DFT results

SnAgAu (P4/nmm) | AM05 | electronic DOS in a window of about ±0.2 eV centered on the Fermi energy 0.333 states/eV per atom
CuSr (R-3m) | DFT (r2SCAN) | electronic DOS in a window of about ±0.2 eV centered on the Fermi energy 0.536 states/eV per atom | mean Fermi speed 5.197 10⁵ m/s
SnZr2La (Cmcm) | WC | electronic DOS in a window of about ±0.2 eV centered on the Fermi energy 1.165 states/eV per atom
WCu (P63/mmc), on the lattice of NbCu | DFT (PBEsol) | electronic DOS in a window of about ±0.2 eV centered on the Fermi energy 1.365 states/eV per atom | mean Fermi speed 2.487 10⁵ m/s | directionally averaged bare plasma frequency 4.404 eV | in-plane Drude plasma frequency 4.116 eV | Drude plasma energy ħω_p along the c axis 4.929 eV | direction-averaged ρλ 7.488 10⁻¹⁶ Ω m²
TiMo6 (R-3m), on the lattice of VMo6 | DFT (PBEsol) | electronic DOS in a window of about ±0.2 eV centered on the Fermi energy 0.501 states/eV per atom
ScHf4Ti (Amm2), +2.4% biaxial strain in the (100) plane | MS2 | electronic DOS in a window of about ±0.2 eV centered on the Fermi energy 0.695 states/eV per atom | elastic strain energy 14.23 meV atom⁻¹ | avg. in-plane stress (+ = tension) 4.511 GPa
Rh (rhodium metal), +1% isotropic strain within the (110) plane | DFT (r2SCAN) | electronic DOS in a window of about ±0.2 eV centered on the Fermi energy 1.299 states/eV per atom | mean Fermi speed 6.150 10⁵ m/s | elastic strain energy 5.098 meV atom⁻¹ | avg. in-plane stress (+ = tension) 5.707 GPa
Pt2Si (diplatinum silicide) (Fm-3m) | hybrid DFT (HSE06) | electronic DOS in a window of about ±0.2 eV centered on the Fermi energy 0.446 states/eV per atom | mean Fermi speed 5.853 10⁵ m/s